| Compound | Symmetry | System | Functional | Remark | Result | expt. |
|---|---|---|---|---|---|---|
| NaInTe2 | I4/mcm | - | r2SCAN+rVV10 | - | calculated E_g^dir 1.11 eV | - |
| TaVO5 | P2/m | - | MS2 | - | calculated direct band gap 1.725 eV | - |
| SiO2 (silica) | Cc | (010) surface plane, film 13.2 angstroms in thickness | PBE+D3(BJ) | - | calculated E_gap 1.6 eV | bulk SiO2 (phase not stated): band gap = 9.0 eV (indirect) |
| TaNbSi | P3m1 | - | DFT (PBEsol) | - | N(E) within ~0.2 eV of E_F 0.485 states/eV per atom; mean Fermi velocity ⟨v_F⟩ 5.387 10⁵ m/s; modulus of rigidity (Hill average) 38.63 GPa; VRH Young's modulus 107.8 GPa; elastic stiffness constant C11 217.7 GPa; elastic stiffness constant C12 123.6 GPa | - |
| AlRhCu6 | P-6m2 | - | DFT (PBEsol) | - | K_0 175 GPa | - |
| Mo2O6·H2O | R3 | - | r2SCAN+rVV10 | - | volumetric mass density 3.48 g/cc; formation energy with respect to competing phases 25 meV atom⁻¹; cohesive energy E_c 5.12 eV per atom | - |
| Zn4Se3O | P-43m | - | PET-OMAD-S (machine-learned potential) | - | orientation-averaged phonon thermal conductivity at 300 K 9.428 W m⁻¹ K⁻¹; average lattice thermal conductivity of the isotopically pure crystal at 300 K 9.794 W m⁻¹ K⁻¹ | - |
| TiTa4O5 | C2/m | - | DFT (PBE) | - | volumetric mass density 11.99 g/cc; formation energy with respect to competing phases 326 meV atom⁻¹; cohesive energy E_c 7.16 eV per atom; density of states at the Fermi energy 0.29 per eV per atom | - |
| NaErS2 | R-3m | - | HSE06 hybrid DFT | 4f levels left out | calculated E_gap 3.1 eV | - |
| TaNbW2C2N2 | Pmm2 | ε_biax = +1.5% in the (001) plane | r2SCAN meta-GGA | - | lattice parameter a 2.902 Å; unit-cell parameter b 2.980 Å; c-axis length 10.08 Å; volumetric mass density 13.21 g/cc; average nearest-neighbor distance 2.220 Å; shortest Ta–neighbor distance in the first coordination shell 2.198 Å | - |
| TiSi (titanium monosilicide) | Cmmm | - | DFT-LDA | - | frequency of the lowest Γ-point optical mode (negative values denote imaginary frequencies) 152.3 1/cm | - |
| PaIr3B2 | P6/mmm | - | r2SCAN meta-GGA | - | volumetric mass density 16.92 g/cc; formation energy with respect to competing phases -38 meV atom⁻¹; cohesive energy E_c 7.37 eV per atom; density of states at the Fermi energy 0.26 per eV per atom | - |
| SnPb2S2Se | I4/mmm | - | DFT (PBEsol) | - | formation enthalpy -0.5 eV per atom | - |
| fcc aluminum | - | - | PBEsol+SOC | - | N(E) within ~0.2 eV of E_F 0.385 states/eV per atom; mean Fermi velocity ⟨v_F⟩ 15.02 10⁵ m/s | - |
| YAuSn | P6_3mc | - | r2SCAN meta-GGA | doubtful | ab-plane electron-phonon resistivity at 300 K 38.12 micro-ohm cm; phonon-induced electrical resistivity in the c direction at 300 K 122.2 micro-ohm cm; EPC constant λ 0.100; mean free path l_e of conduction electrons at 300 K 42.06 nm | - |
| PbTaO4 | Cc | - | r2SCAN+rVV10 | - | volumetric mass density 9.60 g/cc; formation energy with respect to competing phases 69 meV atom⁻¹; cohesive energy E_c 6.10 eV per atom | - |